Simulation summary

Q: What does r2SCAN meta-GGA give for FeAl2Se4 (#82)?
A: The elastic constant C16 is -5.8 GPa.

Q: What does HSE06 hybrid DFT give for Ga_Si-Al_Si in diamond cubic elemental silicon?
A: The (0/1−) CTL above the VBM is 0.48 eV, the (0/1−) CTL below the CBM is 0.66 eV, the (1−/2−) CTL above the VBM is 0.95 eV and the (1−/2−) CTL below the CBM is 0.19 eV.

Task: estimate the r2SCAN meta-GGA result for Ca2Rh3IrSb4 (P-4m2).
Answer: incompressibility 106 GPa

Task: estimate the DFT-LDA result for C4O2S4 (#14) (at 1.5 gigapascals).
Answer: average electron effective mass 1.93 mₑ

Q: What does DFT-LDA give for Pb_Cr (4-fold site) in Cr23C6 (#225) (substitution level 1/23) (remark: doubtful: it includes the strain energy of another functional's geometry)?
A: The substitution energy E_sub is 1.9 eV.

Task: estimate the HSE06 + spin-orbit coupling result for electron carriers in bis(thiourea) cadmium thiocyanate (#2).
Answer: maximum S²σ/τ at 300 K 11 ×10¹⁰ W/(m K² s), maximum S²σ/τ at 600 K 15 ×10¹⁰ W/(m K² s) and maximum S²σ/τ at 900 K 15 ×10¹⁰ W/(m K² s)

Task: estimate the r2SCAN+rVV10 result for the silver gallium ditelluride (100) surface (#115) (top layer AgTe, then GaTe and, on the other side, top layer GaTe, then AgTe).
Answer: mean surface excess energy per unit area 0.49 J/m² and mean direction-averaged surface stress (tensile positive) 0.8 N/m

Q: What does DFT (PBEsol) give for ScAlF6 (#148) (remark: doubtful)?
A: The hole conductivity effective mass (directional harmonic mean) is 2.985 mₑ.

Q: What does r2SCAN meta-GGA give for Mn2TiS4 (#74)?
A: The Mn 3d PDOS at E_F (states/eV/Mn atom) is 0.14, the Ti 3d PDOS at E_F (states/eV/Ti atom) is 0.59 and the S 3p PDOS at E_F (states/eV/S atom) is 0.10.

Q: What does DFT (PBEsol) give for ZrNi3Ge2Si2 (#6)?
A: The near-Fermi-level density of states (DOS, window half-width ≈ 0.2 eV) is 0.424 states/eV per atom.

Q: What does r2SCAN meta-GGA give for Ni12Ga7GeAs4 (#1)?
A: The E_f is -0.3 eV/atom.

Q: What does DFT (PBEsol) give for NbVAu8 (#65)?
A: The E_f is -0.1 eV/atom.

Task: estimate the r2SCAN meta-GGA result for Cu3SiSeS3 (#8).
Answer: Im ε_inter at ħω = 0.5 eV 16, Im ε_inter at ħω = 0.75 eV 7.3, Im ε_inter at ħω = 1 eV 3.5, Im ε_inter at ħω = 1.25 eV 1.4, Im ε_inter at ħω = 1.5 eV 1.1 and Im ε_inter at ħω = 2 eV 0.41

Q: What does HSE06 hybrid DFT give for HfPd6Al (#38)?
A: The near-Fermi-level density of states (DOS, window half-width ≈ 0.4 eV) is 0.235 states/eV per atom.

Q: What does r2SCAN + spin-orbit coupling give for electron carriers in β1-NiZn (#123) (remark: The undoped crystal's own electrons and holes change the coefficient by 10 μV/K or more up to 10²¹ per cm³ at 300 K, up to 10²¹ at 600 K and up to 10²¹ at 900 K, and the second set's often at heavier doping and lower temperature too. Those values hang on the overlap, and on giving electrons and holes the same relaxation time)?
A: The maximum S²σ/τ at 300 K is 0.97 ×10¹⁰ W/(m K² s), the maximum S²σ/τ at 600 K is 4.0 ×10¹⁰ W/(m K² s) and the maximum S²σ/τ at 900 K is 9.8 ×10¹⁰ W/(m K² s).

Q: What does r2SCAN+rVV10 give for C20H19F (#2)?
A: The electric field gradient (EFG) V_zz at fluorine nuclei is 26.9 ×10²¹ V/m² and the F-site field-gradient asymmetry parameter is 0.16.

Task: estimate the r2SCAN+rVV10 result for Sr2GeTe2S2 (#11) (temperature: 300 K).
Answer: phononic part of the thermal conductivity for heat flow along the crystallographic a axis 0.68 W m⁻¹ K⁻¹, lattice thermal conductivity along the b axis 0.59 W m⁻¹ K⁻¹ and lattice thermal conductivity κ_l in the c direction 0.76 W m⁻¹ K⁻¹

Q: What does rVV10 give for C18H14O2Se2 (#2) (biaxial ε_∥ = -1.5%, (001) plane)?
A: The hole conductivity effective mass (directional harmonic mean) is 1.391 mₑ, the total energy per atom referenced to zero strain is 0.313 meV/atom and the mean in-plane normal stress in the tension-positive convention is -0.325 GPa.

Q: What does AMSET without the carriers' screening of phonons (r2SCAN's bands fitted to HSE06's, with spin-orbit coupling) give for LaP (P63/mmc)?
A: The relative contribution of polar optical phonons to electron scattering in the pure crystal at 900 K is 95 %, the n-type power factor anisotropy at 900 K (AMSET, best-axis peak over worst-axis value at the same doping) is 6.6, the maximum n-type power factor along the best axis at 900 K (AMSET) is 25.7 μW/(cm K²), the electron conductivity σ_n at 900 K (10¹⁹ electrons/cm³, AMSET) is 205 S/cm and the μ_e (n = 10¹⁹ cm⁻³, 900 K, AMSET) is 36 cm2/V·s.

Task: estimate the DFT (PBEsol) result for TiTaO4 (Pnc2).
Answer: average volume per atom 11 Å³ per atom

Task: estimate the r2SCAN with HSE06 band edges result for N_i in Zn2GaPN4 (#82) (in equilibrium with the host's decomposition products).
Answer: formation energy in the +1 charge state with the Fermi level at the valence band maximum 3.82 eV, formation energy in the 0 charge state with the Fermi level at the valence band maximum 5.73 eV and formation energy in the -1 charge state with the Fermi level at the valence band maximum 8.48 eV

Q: What does r2SCAN+rVV10 give for C6H10Cl6O2 (#14)?
A: The average atomic basin volume of carbon from Bader analysis is 7.5 Å^3, the average atomic basin volume of hydrogen from Bader analysis is 5.9 Å^3, the average atomic basin volume of oxygen from Bader analysis is 13.2 Å^3 and the average atomic basin volume of chlorine from Bader analysis is 29.1 Å^3.

Task: estimate the HSE06 hybrid DFT result for Sc substituting for Y (next to 2 Cu, 3 S and 1 Se) in Y4CuSeS2 (P2/m) (1 in 16).
Answer: substitution energy E_sub 0.4 eV

Q: What does r2SCAN meta-GGA give for Ti4Au2In5 (P2/m)?
A: The d_NN(Au–Au) is 2.76 Å, the Ti–Au nearest-neighbor distance is 2.79 Å, the Au–In nearest-neighbor distance is 2.80 Å and the Ti–In nearest-neighbor distance is 2.95 Å.